[PBE0] NaFeO6Cl (space group P312): min. optical phonon freq. at Γ (imag. as negative) = 147.1 cm^-1
[r2SCAN meta-GGA] triclinic Au₉InSn₂ (space group P-1): formation energy from the elements = -0.04 eV atom⁻¹
[PBEsol+DMFT] monoclinic MoOBr₂ (space group C2/m), external pressure of 2 GPa: long-time d-shell moment in the paramagnet (maximum over sites) = 0.238 Bohr magnetons, largest instantaneous d-electron local moment = 1.717 Bohr magnetons, mass enhancement m*/m = 1.253
[GGA-PBEsol] tetragonal LaIr₂Ga₂ (space group I4/mmm): min. optical phonon freq. at Γ (imag. as negative) = 93.09 cm^-1
[r²SCAN with HSE06 band edges] Pt/ZnTe(001) (remark: this method failed a lab check: a barrier's change between two contacts on one III–V crystal; this method failed a lab check: a barrier's change between two nitrides or other such compounds on Si or Ge): n-type barrier height = 1.22 eV, p-type barrier height = 0.74 eV
[r2SCAN meta-GGA] tetragonal Zr₂TaMn (space group P4mm): C11 = 262 GPa, C12 = 76.3 GPa, C13 = 100 GPa, C33 = 154 GPa, C44 = 54.0 GPa, C66 = 44.6 GPa
[r2SCAN meta-GGA] monoclinic Fe₉Ge (space group C2/m), under uniaxial strain of +1.6% in the [001] direction: net magnetic moment μ = 2.24 μ_B/atom
[r²SCAN+rVV10] rhombohedral C₁₆H₂₄CoKO₁₀ (space group R3): C15 = 1.0 GPa
[r2SCAN meta-GGA] orthorhombic BaGa₂O₄ (space group Cmc2₁), (130)-oriented surface, outermost layer O (out of GaO), subsurface Ga (out of GaO) and Ba, from the bulk band edges: surface electron affinity χ = 2.45 eV
[HISS] BaCaPb4 (space group Pnma): theoretical VBM–CBM gap = 0.00 eV
[r²SCAN+SOC] rhombohedral Mn₂Te₂S (space group R-3m): MAE density = -6.98 MJ/m³, magnetic anisotropy energy (MAE) = -2.5 meV per magnetic atom, spin contribution to the magnetization = 0.81 T
[r2SCAN meta-GGA] CuCdGaS3 (space group Cm): frequency of the most intense IR-active phonon = 241 cm^-1, integrated intensity of the strongest infrared absorption band = 431 km/mol, total infrared intensity = 1537 km/mol, maximum polar-mode LO frequency ωLO = 389 cm^-1
[r2SCAN meta-GGA] orthorhombic TiRuSi (space group Pnma), -4.5% equibiaxial strain in (001): theoretical VBM–CBM gap = 0.00 eV
[r2SCAN meta-GGA] rhombohedral KErO₂ (space group R-3m): maximum polar-mode LO frequency ωLO = 529 cm^-1
[r2SCAN meta-GGA] tetragonal Hf₂TiFe₃ (space group P4/mmm): μ_0M_s = 0.030 T, spin polarization of the density of states at the Fermi level = 39 %
[r2SCAN meta-GGA] monoclinic LaY₂Ni₄Zn₂ (space group C2/m), (20-1)-oriented surface, outermost layer a half-occupied layer of La, subsurface Y: La surface-atom displacement along the outward normal, referenced to the slab center = -0.22 Å
[r²SCAN+D3(BJ)] monoclinic Mo₃S₄Se₂ (space group Cm), external pressure of 2 GPa (remark: doubtful): CBM effective mass = 0.61 mₑ
[r2SCAN meta-GGA] orthorhombic CaNiGa (space group Pnma): absolute value of the nuclear quadrupole coupling constant of nickel = 7.36 MHz, maximum nickel nuclear quadrupole resonance (NQR) frequency = 3.68 MHz, Ga-site Vzz = 4.43 ×10²¹ V/m², EFG asymmetry parameter η at the Ga site = 0.51, absolute value of the nuclear quadrupole coupling constant of gallium = 18.3 MHz, maximum gallium nuclear quadrupole resonance (NQR) frequency = 9.54 MHz
[r²SCAN+rVV10 shifted to the HSE06 gap] LaAgSeS (space group R-3m): zero-frequency electronic refractive index = 2.65, optical permittivity ε_opt = 7.00, 589 nm refractive index = 2.89, long-wavelength Δn = 0.038, birefringence (λ = 589 nm) = 0.060, photon energy at which the direct absorption coefficient reaches 1 μm⁻¹ = 2.65 eV
[r²SCAN+rVV10] CdSnAs₂(110) covered by TaGe₂(10-10): shortest distance across the interface = 2.44 Å, potential step due to the interface dipole = -0.635 eV
[r²SCAN+rVV10] a-(ZnO)₀.₇₄(HfO₂)₀.₁₅(SnO₂)₀.₁₁ (remark: a learned potential made the glass): dens. = 6.60 g/cc
[r2SCAN meta-GGA] orthorhombic SmNiGa₂ (space group Cmmm): C44 = 54.7 GPa, C55 = 41.1 GPa, C66 = 66.6 GPa
[r2SCAN meta-GGA] monoclinic YCrOTe₂ (space group C2/m) (remark: without LO-TO splitting): top zone-centre optical mode = 468 cm^-1
[r2SCAN meta-GGA] KBeCrS3 (space group Cmcm): electron effective mass along c = 0.36 mₑ, electron m* (∥ a) = 4.8 mₑ
[r2SCAN meta-GGA] PtSnSb (space group P21/c): Pt 5d electron count per atom (filled states) = 9.0, Pt 5d-band center vs. EF (occupied states) = -3.78 eV, Sn 5s electron count per atom (filled states) = 1.5, Sn 5s-band center vs. EF (occupied states) = -7.09 eV, Sn 5p electron count per atom (filled states) = 2.5, Sn 5p-band center vs. EF (occupied states) = -3.09 eV
[r2SCAN meta-GGA] Tl3Ga9O2S13 (space group P-6): cell volume per atom = 22.2 Å³/atom
[r2SCAN meta-GGA] antiperovskite Sm₃AlC: volume-normalised absorption cross-section of a small spherical particle in water over 400–700 nm = 14 μm²/μm³, volume-normalised absorption cross-section of a small spherical particle in water over 700–1350 nm = 5.3 μm²/μm³
[DD-RSH-CAM with spin-orbit coupling] ZnAl2GeN4 (space group Pmn21): theoretical VBM–CBM gap = 5.17 eV
[r2SCAN meta-GGA] tetragonal Hf₃Fe₂Pd (space group P4/mmm): slope of ln(magnetic moment) vs. ln(volume) = 2.31, bulk modulus B = 152 GPa
[r²SCAN+U] NaYbFeO3 (space group C2/m): site-projected magnetic moment of Fe = 3.47 Bohr magnetons
[r2SCAN meta-GGA] Cu₄₃Al₂₈Ta₂₀Zr₉ amorphous alloy (at.%) (remark: a learned potential made the glass): mass density ρm = 8.749 g/cc, average coordination number Z = 12.117, avg. bond length = 2.763 Å, energy of formation from the elements = -0.107 eV atom⁻¹
[r2SCAN meta-GGA] tetragonal ScPd₂Zn (space group I4/mmm): formation energy from the elements = -0.81 eV atom⁻¹